Simulation summary

Q: What does r²SCAN and r²SCAN+rVV10 give for Cs2SiSe4 (C2/m)?
A: The frequency of the highest polar LO mode is 518 cm^-1.

Task: estimate the r²SCAN+rVV10 result for triclinic AgSbH2F8 (P-1, #2).
Answer: nearest-neighbour H–F distance 0.95 Å, nearest-neighbour Sb–F distance 1.87 Å and nearest-neighbour Ag–F distance 2.42 Å

Q: What does r²SCAN give for FeCu2 (I4/mmm)?
A: The bare Drude plasma energy is 7.31 eV, the ħω of the lowest plasmon is 11.32 eV, the Q_LSP (−ε′/ε″) at 633 nm is 0.45, the solar absorptance of an opaque sample is 30 %, the light transmittance τv of a 10 nm layer is 34 % and the width of the hyperbolic region is 0.00 eV.

Task: estimate the r²SCAN + SOC result for triclinic C9H12Cl2NO4P (P-1, #2).
Answer: magnitude of the valence-band spin splitting 0.00 meV, valence-band linear Rashba/Dresselhaus spin-splitting coefficient 0.00 eV Å, spin-splitting energy ΔE (CB) 0.00 meV and k-linear conduction-band spin-splitting coefficient 0.00 eV Å

Task: estimate the r²SCAN result for the neutral magnesium vacancy (VMg) in hexagonal YMgPd (P-62m, #189) (Mg-rich).
Answer: unrelaxed defect formation energy 1.55 eV and total magnetic moment change ΔM 0.0 Bohr magnetons

Q: What does r²SCAN give for the orthorhombic MnFeSn (111) surface (Pnma, #62)?
A: The surface energy per unit area is 0.96 J/m2.

Task: estimate the r²SCAN+rVV10 result for cubic PbS(100) on cubic CrN(100).
Answer: work of separation per unit area 1.01 J/m2, closest atomic contact across the interface 2.70 Å and potential step due to the interface dipole -0.609 eV

Q: What does r²SCAN give for Pd2As2O7 (C2/m)?
A: The energy above the convex hull is 105 meV/atom, the E_coh is 3.97 eV per atom and the ρ is 5.06 g/cm^3.

Task: estimate the HSE06 with spin-orbit coupling where it matters, averaged at 300 K, over all directions result for tetragonal Hg2GeSe4 (I-4, #82) (carriers: holes).
Answer: ⟨mh*⟩ (HSE06) 0.654 m0

Task: estimate the r²SCAN result for the 121Sb Mössbauer spectrum of Ba4CaSb3O12 (Im-3m).
Answer: chemical isomer shift of antimony with respect to InSb 3.73 mm/s, Sb quadrupole coupling constant 10.88 mm/s, electric field gradient Vzz at Sb -24.8 ×10²¹ V/m² and (Vxx − Vyy)/Vzz at the Sb site 0.00

Q: What does r²SCAN+U give for monoclinic CsPu3F10 (C2/m, #12)?
A: The electric field gradient Vzz at Cs is -0.43 ×10²¹ V/m², the (Vxx − Vyy)/Vzz at the Cs site is 0.82, the absolute value of eQV_zz/h at the cesium nucleus is 0.035 MHz and the position of the highest-frequency peak in the cesium NQR spectrum is 0.007 MHz.

Q: What does r²SCAN give for hexagonal Zr3Rh3Zn2 (P63/mcm, #193)?
A: The mean Zr Bader volume is 15.5 Å3, the mean Rh Bader volume is 21.5 Å3 and the mean Zn Bader volume is 13.0 Å3.

Task: estimate the r²SCAN result for orthorhombic CdBe2Se3 (Fdd2, #43) (absolute temperature 300 K).
Answer: single-grain lattice thermal conductivity κl (a axis, 100 nm grain) 3.0 W/m·K, lattice thermal conductivity κL of an individual 100 nm crystallite along the b axis 2.2 W/m·K and c-axis κph within one 100 nm crystallite 2.6 W/m·K

Task: estimate the r²SCAN result for TaRh (R-3m).
Answer: density of states within about 0.2 eV of the Fermi energy 1.198 states/eV per atom, ⟨vF⟩ 4.564 10⁵ m/s and total energy with respect to the Pmma structure 295.1 meV/atom

Task: estimate the r²SCAN + SOC result for valence-band holes in orthorhombic SrNH (Pnma, #62).
Answer: (S²σ/τ)_max at room temperature 13 ×10¹⁰ W/(m K² s), (S²σ/τ)_max at T = 600 K 40 ×10¹⁰ W/(m K² s) and (S²σ/τ)_max at T = 900 K 62 ×10¹⁰ W/(m K² s)

Task: estimate the r²SCAN result for orthorhombic TbB3O6 (Pbcn, #60) (absolute temperature 600 K).
Answer: median group velocity of heat-carrying phonons along the direction of lowest thermal conductivity 2.2 km/s and median heat-carrier lifetime in the least thermally conductive direction 3.4 ps

Q: What does r²SCAN give for tetragonal La2Pd3AlSn4 (P-4m2, #115)?
A: The ρ × λ (worst axis) is 34.6 ×10⁻¹⁶ Ω m².

Task: estimate the r²SCAN+rVV10 result for P-3m1 BaMg2As2(0001) on P42/mnm MgF2(100).
Answer: work of separation per unit area 0.53 J/m2, closest atomic contact across the interface 2.01 Å and potential step due to the interface dipole -0.42 eV

Task: estimate the r²SCAN result for trigonal Zr2Rh3Au (P-3m1, #164).
Answer: formation energy -0.81 eV per atom

Task: estimate the r²SCAN result for orthorhombic KCuPuS3 (Cmcm, #63).
Answer: mean K Bader volume 21.3 Å3, mean Cu Bader volume 13.3 Å3, mean Pu Bader volume 18.6 Å3 and mean S Bader volume 29.8 Å3

In experiments on WSe2 (P63/mmc), the bulk modulus is 72 GPa.
Q: What does r²SCAN+rVV10 give for hexagonal WSe2 (P-6m2, #187)?
A: The bulk modulus B0 is 50 GPa.

Task: estimate the r²SCAN shifted to the HSE06 gap result for NaClO3 (P213).
Answer: direct absorption onset at α = 10 μm⁻¹ 7.52 eV, direct-transition absorption coefficient α(589 nm) 0.00 per μm and ideal solar cell efficiency for a 0.5 μm thick absorber with direct absorption only 0.0 %

Task: estimate the r²SCAN result for monoclinic MnRh8Pt2 (C2/m, #12).
Answer: net spin moment 0.00 μB/atom

Q: What does r²SCAN+rVV10 give for olivine-type Mn2GeSe4?
A: The maximum on-site magnetic moment is 4.38 Bohr magnetons, the Js is 0.00 T and the ferromagnetic stabilization energy relative to the lowest competing magnetic order is -64.3 meV per magnetic atom.